DFT results

KRb₂I₂ [P4/nmm, #129] | rev-vdW-DF2 | heat of formation: -1.20 eV per atom
C$_{4}$Ca$_{3}$Ru [#12] | r2SCAN | heat of formation: -0.17 eV per atom
BiZr [#129] | r2SCAN | heat of formation: -0.43 eV per atom
Pt$_{2}$Sc$_{3}$Zn$_{9}$ [#71] | r2SCAN | heat of formation: -0.51 eV per atom
Cr$_{6}$P$_{4}$Zr [#187] | r2SCAN | heat of formation: -0.58 eV per atom
Sc6C2O2N [C2/m] | r2SCAN | heat of formation: -1.97 eV per atom
Ag3RuBr2F6 [C2/m] | r2SCAN | heat of formation: -1.39 eV per atom
CaCoGa$_{4}$Ni$_{2}$ [#166] | r2SCAN | heat of formation: -0.38 eV per atom
Hg$_{2}$Mg$_{4}$S$_{3}$Se$_{3}$ [#156] | PBEsol | heat of formation: -0.92 eV per atom
TlAgTe [P-6m2] | RPA@r²SCAN | heat of formation: -0.22 eV per atom [experiment: TlAgTe (Pnma): formation enthalpy = -63.6 kJ/mol (298 K, EMF)]
BrCClY$_{2}$ [#8], Cm order | vdW-DF2 (remark: doubtful: it includes the strain energy of another functional's geometry) | heat of formation: -1.69 eV per atom
HfTiTe4 [P2/m] | vdW-DF-C09 (remark: doubtful: it includes the strain energy of another functional's geometry) | heat of formation: -0.76 eV per atom
Mn5AgAs2 [Amm2] | r²SCAN+rVV10 | heat of formation: -0.21 eV per atom
BiGa$_{2}$Mg [#123] | r2SCAN | heat of formation: 0.06 eV per atom
Ca$_{3}$Ni$_{13}$Sr [#160] | r2SCAN | heat of formation: -0.02 eV per atom
Cd$_{3}$Fe$_{2}$Y$_{4}$ [#10] | HSE06 (remark: doubtful: it relaxed to a cell whose proportions differ from the given one's by over 8%) | heat of formation: -0.18 eV per atom
Hg3SnSe2Te2 [P4mm] | PBEsol | heat of formation: -0.17 eV per atom
SrAgTeCl [P4/nmm] | MS2 (remark: doubtful: it includes the strain energy of another functional's geometry) | heat of formation: -1.46 eV per atom
SmBr$_{3}$ (samarium(III) bromide) [#63], no spin | r²SCAN+rVV10 | heat of formation: -2.17 eV per atom [experiment: SmBr3 (Cmcm): formation enthalpy = -857.3 kJ/mol (298 K)]
CoFeSn$_{4}$ [#97] | r2SCAN | heat of formation: 0.14 eV per atom
CuIn$_{5}$ [#164] | r²SCAN+SOC | heat of formation: 0.06 eV per atom
BeCN2 [I-4m2] | HSE06 | heat of formation: -0.46 eV per atom
InSSb [#12], sheet, 1 layer | r²SCAN+D4 (remark: doubtful: it includes the strain energy of another functional's geometry) | heat of formation: -0.38 eV per atom
Ag$_{2}$HfZn [#225] | MS0 | heat of formation: -0.10 eV per atom